At the r²SCAN+U level, Cs5AgNi2Al2O10 (space group Fmm2) (remark: the magnetic order is undecided) shows a net magnetic moment of 2.0 μB/formula unit.

At the LDA level, PuSb (plutonium monoantimonide) (space group No. 194) (remark: another spin order may be lower) shows a net magnetic moment of 5.00 μB/formula unit.

At the r²SCAN+U level, Sr2CrWO6 (space group No. 139) shows a net magnetic moment of 0.00 μB/formula unit.

According to r2SCAN, Mg2PdO4 (space group No. 74) has a net magnetic moment of 0.00 μB/formula unit.

At the r2SCAN level, TiVO4 (space group No. 31) shows a net magnetic moment of 1.00 μB/formula unit.

At the r2SCAN level, Cs2SrMnI6 (space group Fm-3m) (remark: another spin order may be lower) shows a net magnetic moment of 5.0 μB/formula unit.

At the r2SCAN level, CeAu2In (space group No. 225) (remark: other calculations of this phase find no net moment) shows a net magnetic moment of 1.01 μB/formula unit.

At the optB86b-vdW level, KTa3Te6 (space group No. 12) shows a net magnetic moment of 0.00 μB/formula unit.

At the r²SCAN+rVV10 level, InGaSe3 (space group No. 160) shows a net magnetic moment of 0.00 μB/formula unit.

According to r2SCAN, Th4N5H (space group No. 10) has a net magnetic moment of 0.00 μB/formula unit.

According to PBE, BaBeSe2 (space group No. 15) has a net magnetic moment of 0.00 μB/formula unit.

According to HSE06, KEuMn2O6 (space group No. 123) has a net magnetic moment of 0.00 μB/formula unit.

At the BLYP level, MgV2O4 (space group I41/amd) shows a net magnetic moment of 0.00 μB/formula unit.

At the r²SCAN+rVV10 level, BaHgS2 (space group No. 166) shows a net magnetic moment of 0.00 μB/formula unit.

According to r²SCAN+rVV10, Sb2OSe2 (space group No. 129) has a net magnetic moment of 0.00 μB/formula unit.

According to PBEsol, NiCu (space group No. 221) has a net magnetic moment of 0.18 μB/formula unit.